At the r2SCAN+U level, La₃Al₂VO₉ [C2/m] shows an elastic tensor component C44 of 114 GPa, an elastic tensor component C55 of 122 GPa, an elastic tensor component C66 of 109 GPa, an elastic tensor component C15 of 6.7 GPa, an elastic tensor component C25 of -10.6 GPa and an elastic tensor component C35 of 9.6 GPa.
At the r2SCAN meta-GGA level, the (011̄2) facet of strontium orthoborate (Sr₃(BO₃)₂) [R3̄c] (outermost layer O, subsurface Sr) shows a calculated surface gap of 4.02 eV.